Calculated properties

[DFT-r2SCAN] RhNi3Sc4 in Pmmm: hyperbolic bandwidth = 0.00 eV, interband ε2 averaged over 800–2500 nm = 22
[DFT-r2SCAN] CuMgAs in P4/nmm, (100) face, outermost layer CuMgAs, subsurface CuMgAs, from the bulk band edges: E_vac − E_CBM = 3.9 eV
[r²SCAN+rVV10] C18H18O2 in P-1: electric field gradient Vzz at O = -18.0 ×10²¹ V/m², oxygen electric field gradient (EFG) asymmetry parameter = 0.28, O quadrupolar coupling constant CQ (absolute value) = 11.1 MHz, highest O NQR frequency = 3.29 MHz
[DFT-r2SCAN] La3NbO7 in Pnma: density of states effective mass for electrons = 3.7 m0, effective DOS Nc (T = 300 K) = 1.8e+20 cm⁻³, energy of the next conduction band above the lowest one = 0.00 eV, effective hole mass = 2.7 m0, valence-band density-of-states effective mass = 3.7 m0, valence band effective density of states Nv at 300 K = 1.8e+20 cm⁻³
[DFT-r2SCAN] Bi4Ni4Zr3 in I-42m (remark: signs depend on the cell's orientation): ionic contribution to the Pockels coefficient r41 = -0.50 pm/V, ionic contribution to the Pockels coefficient r63 = -0.55 pm/V
[DFT-r2SCAN] CrTlTe2 in P-3m1: V/N = 29 Å3/atom
[DFT-r2SCAN] K3C2O6 in Pnnm: C 2p contribution to N(EF) in states per eV per C atom = 0.00, O 2p contribution to N(EF) in states per eV per O atom = 1.41
[r²SCAN+rVV10] CuLa2SbSe5 in Pnma: formation enthalpy = -1.4 eV atom⁻¹
[r²SCAN+U] MnTeO4 in P21/c: B/G = 1.85, longitudinal sound velocity vL = 6.61 km s⁻¹, transverse acoustic velocity = 3.71 km s⁻¹, vm = 4.13 km s⁻¹, Debye temperature = 539 K, minimum lattice contribution to the thermal conductivity = 1.5 W/(m·K)
[DFT-r2SCAN] CoVB in P-62m: relative change in magnetic moment per unit volumetric strain, (dM/M)/(dV/V) = 0.75, bulk modulus −V(∂P/∂V) = 276 GPa
[r²SCAN+rVV10 shifted to the HSE06 gap] Zr2IBr5 in Amm2: direct optical absorption onset E_onset at 10 μm⁻¹ = 1.30 eV, ideal solar cell efficiency for a 0.5 μm thick absorber with direct absorption only = 20.7 %
[r²SCAN+rVV10] C14H14Cl2Sn in C2/c: density of states effective mass for electrons = 2.7 m0, effective DOS Nc (T = 300 K) = 1.1e+20 cm⁻³, energy of the next conduction band above the lowest one = 0.07 eV, effective hole mass = 1.4 m0, valence-band density-of-states effective mass = 3.6 m0, valence band effective density of states Nv at 300 K = 1.7e+20 cm⁻³
[r²SCAN+U+rVV10] Mn2TlBr6 in P-31m: energy above the ground-state hull = 55 meV/atom, mass density = 4.92 g/cm³, ΔHf (incl. SOC) = -1.007 eV atom⁻¹
[PBEsol+SOC] NiMg2O3 in P-3m1: largest on-site spin moment = 1.525 Bohr magnetons, maximum magnitude of the site-projected orbital moment = 0.136 Bohr magnetons
[r²SCAN with the coupling to phonons] dinickel silicide in Pnma: γ (r2SCAN, with SOC correction if any) = 4.94 mJ/(mol K²)
[DFT-PBEsol] Al2GaP2Sb in I-4m2, pressurized to 1 GPa: lowest optical-branch frequency at the BZ center (negative for an imaginary mode) = 68.94 cm⁻¹, average κL at 300 K = 22.46 W/(m·K), lattice thermal conductivity κ⊥ (normal to c) at 300 K = 26.12 W/(m·K), average κL at 300 K (isotopically pure) = 22.99 W/(m·K)
[r²SCAN+rVV10] Ca3SbTe in Cmce: calculated minimum direct energy gap = 0.55 eV, calculated band gap including spin-orbit coupling = 0.32 eV
[r²SCAN+rVV10] tantalum monoboride (111) on Ti3B4(001), lattice match 2: work of separation = 3.41 J/m², minimum distance across the interface d_min = 2.19 Å, contact potential Vc = 0.499 eV
[DFT-PBEsol] CoIrAl2 in P4/mmm, 2 + 2 superlattice: mass density = 10.25 g/cm³, avg. NN distance rNN = 2.508 Å, length of lattice vector a = 2.924 Å, c-axis lattice parameter = 11.56 Å, mean separation ⟨d⟩ between cobalt and its 8 closest neighbors = 2.475 Å, mean separation ⟨d⟩ between iridium and its 8 closest neighbors = 2.573 Å
[r²SCAN+rVV10] AcCeK2Te4 in P2/m: electric field gradient Vzz at Ac = 5.24 ×10²¹ V/m², actinium electric field gradient (EFG) asymmetry parameter = 0.46
[r²SCAN + spin-orbit coupling] Ag2InGaTe2Se2 in C2 (remark: The undoped crystal's own electrons and holes change the coefficient by 10 μV/K or more up to 10¹⁸ per cm³ at 600 K and up to 10¹⁹ at 900 K, and the second set's often at heavier doping and lower temperature too. Those values, of which some even have their sign reversed, hang on the gap, and on giving electrons and holes the same relaxation time. r2SCAN usually makes a gap too narrow. HSE06 gives these bands a gap of 0.99 eV): intrinsic carrier concentration at 300 K = 7e+13 cm⁻³, intrinsic carrier concentration at 600 K = 5.2e+16 cm⁻³, intrinsic carrier concentration at 900 K = 6.8e+17 cm⁻³
[r²SCAN+U+rVV10] UCrI6 in C2/m: density of states effective mass for electrons = 5.2 m0, effective DOS Nc (T = 300 K) = 3e+20 cm⁻³, spacing of the two lowest conduction bands in the spin channel of the CBM = 0.28 eV, exchange splitting between the conduction band minima of the two spin channels = 1.15 eV, effective hole mass = 1.5 m0, valence-band density-of-states effective mass = 1.6 m0
[r²SCAN+rVV10] PdCs2ICl3 in Amm2: density of states effective mass for electrons = 1.9 m0, effective DOS Nc (T = 300 K) = 6.8e+19 cm⁻³, energy of the next conduction band above the lowest one = 3.36 eV, effective hole mass = 3.6 m0, valence-band density-of-states effective mass = 5.3 m0, valence band effective density of states Nv at 300 K = 3.1e+20 cm⁻³
[PBEsol+DMFT] C54 titanium disilicide, +2.25% shear, axes [100] and [001]: highest long-lived on-site d-electron moment in the paramagnetic (PM) phase = 0.091 Bohr magnetons, largest equal-time local magnetic moment of any d shell = 1.638 Bohr magnetons, quasi-particle mass in units of the bare band mass = 1.095
[r²SCAN+U (on a learned potential's structures, which DFT didn't relax again where its forces were small, with any size correction from that potential's own relaxations)] CsFeF3 in C2/c: migration energy for vacancy-mediated F diffusion along the most favorable pathway = 0.627 eV
[r²SCAN+rVV10 shifted to the HSE06 gap] Mo3WTe4Se4 in P3m1: calculated blueshift of the absorption onset from the bandgap = 0.76 eV, direct optical absorption onset E_onset at 10 μm⁻¹ = 1.64 eV, 589 nm absorption coefficient due to k-conserving transitions = 28 per μm, ideal solar cell efficiency for a 0.5 μm thick absorber with direct absorption only = 13.2 %
[r²SCAN+rVV10] IrTl3F7 in Cm: Ir–F nearest-neighbor distance = 1.92 Å, Tl–F nearest-neighbor distance = 2.35 Å
[r²SCAN+rVV10] HgRaO2 in R-3m: formation enthalpy = -1.7 eV atom⁻¹
[r²SCAN+rVV10] MnAgNaTe3 in P21/m: V/N = 26 Å3/atom
[r²SCAN + spin-orbit coupling] Bi2BeCs4 in R-3m: hole-band spin splitting = 0.00 meV, linear-in-k valence-band spin-splitting parameter = 0.00 eV Å, spin splitting ΔCB = 0.00 meV, conduction-band spin-splitting coefficient α = 0.00 eV Å
[DFT-r2SCAN] Pt2PdZnO6 in Cmmm, temperature: 600 K: frequency ω at which the normalized cumulative κL of 100 nm grains reaches 50% = 116 cm⁻¹, frequency ω at which the normalized cumulative κL of 100 nm grains reaches 90% = 409 cm⁻¹
[DFT-HSE06] YVO4 in I41/amd, N on O's site: (2+/3+) defect level above the top of the valence band = 0.69 eV, (2+/3+) defect level below the bottom of the conduction band = 3.88 eV, (1-/0) defect level above the top of the valence band = 2.25 eV, (1-/0) defect level below the bottom of the conduction band = 2.33 eV